DFT results

| Compound | Symmetry | System | Method | Result |
|---|---|---|---|---|
| Ir1 Li2 Se5 Te1 | P2₁/c | - | PET-MAD, harmonic, on a structure that the potential relaxed and DFT didn't | MLIP ratio of the top to the bottom of the first phonon gap (1 if gapless) 1.16; vibrational zero-point energy calculated with a machine learning force field 30.2 meV per atom; vibrational entropy at 298 K from a machine-learning potential 318.6 J/(mol K) |
| BaMn2Sn2 | I4/mmm | - | a learned potential, harmonic, on a structure that the potential relaxed and DFT didn't | MLIP ratio of the top to the bottom of the first phonon gap (1 if gapless) 1.1; vibrational zero-point energy calculated with a machine learning force field 21.9 meV per atom; vibrational entropy at 298 K from a machine-learning potential 209.5 J/(mol K) |
| Y6O8(O2) | C2/m | - | PET-MAD, harmonic, on a structure that the potential relaxed and DFT didn't | MLIP ratio of the top to the bottom of the first phonon gap (1 if gapless) 1.38; vibrational zero-point energy calculated with a machine learning force field 60.2 meV per atom; vibrational entropy at 298 K from a machine-learning potential 328 J/(mol K) |
| Mg1 Mo1 O6 Pt1 | P-1 | - | PET-MAD, harmonic, on a structure that the potential relaxed and DFT didn't | MLIP ratio of the top to the bottom of the first phonon gap (1 if gapless) 1.03; vibrational zero-point energy calculated with a machine learning force field 74.6 meV per atom; vibrational entropy at 298 K from a machine-learning potential 152.1 J/(mol K) |
| Ga1 Hf1 O6 Sb1 | Pna2₁ | - | PET-MAD, harmonic, on a structure that the potential relaxed and DFT didn't | MLIP ratio of the top to the bottom of the first phonon gap (1 if gapless) 1; vibrational zero-point energy calculated with a machine learning force field 73.2 meV per atom; vibrational entropy at 298 K from a machine-learning potential 153.0 J/(mol K) |
| O6 Ru1 Y2 | C2/c | - | PET-OMat, harmonic, on a structure that the potential relaxed and DFT didn't | MLIP ratio of the top to the bottom of the first phonon gap (1 if gapless) 1.05; vibrational zero-point energy calculated with a machine learning force field 61.6 meV per atom; vibrational entropy at 298 K from a machine-learning potential 191.7 J/(mol K) |
| L12 Ni3Ge | Pm-3m | - | a learned potential, harmonic, on a structure that the potential relaxed and DFT didn't | MLIP ratio of the top to the bottom of the first phonon gap (1 if gapless) 1; vibrational zero-point energy calculated with a machine learning force field 36.5 meV per atom; vibrational entropy at 298 K from a machine-learning potential 114.8 J/(mol K) |
| Ag8 Ga7 Mn1 O16 | C2/m | - | a learned potential, harmonic, on a structure that the potential relaxed and DFT didn't | MLIP ratio of the top to the bottom of the first phonon gap (1 if gapless) 1; vibrational zero-point energy calculated with a machine learning force field 62.1 meV per atom; vibrational entropy at 298 K from a machine-learning potential 691 J/(mol K) |
| Ti3Os2Zn | P4/mmm | element: Ti | a learned potential, harmonic, on a structure that the potential relaxed and DFT didn't | MLIP ratio of the top to the bottom of the first phonon gap (1 if gapless) 1.15; vibrational zero-point energy calculated with a machine learning force field 38.2 meV per atom; vibrational entropy at 298 K from a machine-learning potential 169.8 J/(mol K); MLIP-predicted mean titanium phonon frequency 259 cm^-1; one-dimensional root-mean-square displacement of titanium at 298 K (MLIP) 0.060 Å |
| Bi1 K2 O6 Pa1 | Fm-3m | - | PET-MAD, harmonic, on a structure that the potential relaxed and DFT didn't | MLIP ratio of the top to the bottom of the first phonon gap (1 if gapless) 1.36; vibrational zero-point energy calculated with a machine learning force field 49.9 meV per atom; vibrational entropy at 298 K from a machine-learning potential 257 J/(mol K); MLIP frequency of the octahedral tilting mode (imaginary modes shown as negative) 38 cm^-1 |
| Mo3As5 | C2/m | - | PET-MAD, harmonic, on a structure that the potential relaxed and DFT didn't | MLIP ratio of the top to the bottom of the first phonon gap (1 if gapless) 1; vibrational zero-point energy calculated with a machine learning force field 33.7 meV per atom; vibrational entropy at 298 K from a machine-learning potential 245.6 J/(mol K) |
| Ca2DyTaO6 | Pc | - | a learned potential, harmonic, on a structure that the potential relaxed and DFT didn't | MLIP ratio of the top to the bottom of the first phonon gap (1 if gapless) 1.11; vibrational zero-point energy calculated with a machine learning force field 61.4 meV per atom; vibrational entropy at 298 K from a machine-learning potential 214 J/(mol K) |
| Al4 O5 | P2₁/c | - | PET-MAD, harmonic, on a structure that the potential relaxed and DFT didn't | MLIP ratio of the top to the bottom of the first phonon gap (1 if gapless) 1; vibrational zero-point energy calculated with a machine learning force field 87.0 meV per atom; vibrational entropy at 298 K from a machine-learning potential 108.9 J/(mol K) |
| Cs1 Hf6 N12 Zr3 | P31m | - | a learned potential, harmonic, on a structure that the potential relaxed and DFT didn't | MLIP ratio of the top to the bottom of the first phonon gap (1 if gapless) 1.02; vibrational zero-point energy calculated with a machine learning force field 64.1 meV per atom; vibrational entropy at 298 K from a machine-learning potential 484 J/(mol K) |
| Ag1 Cd10 La1 | I4₁/amd | element: La | a learned potential, harmonic, on a structure that the potential relaxed and DFT didn't | MLIP ratio of the top to the bottom of the first phonon gap (1 if gapless) 1; vibrational zero-point energy calculated with a machine learning force field 17.7 meV per atom; vibrational entropy at 298 K from a machine-learning potential 568 J/(mol K); MLIP-predicted mean lanthanum phonon frequency 77 cm^-1 |
| As8 Ca2 La1 Li1 O32 Zr4 | I-42m | element: Li | a learned potential, harmonic, on a structure that the potential relaxed and DFT didn't | MLIP ratio of the top to the bottom of the first phonon gap (1 if gapless) 1.36; vibrational zero-point energy calculated with a machine learning force field 76.9 meV per atom; vibrational entropy at 298 K from a machine-learning potential 859 J/(mol K); MLIP-predicted mean lithium phonon frequency 243 cm^-1; one-dimensional root-mean-square displacement of lithium at 298 K (MLIP) 0.156 Å |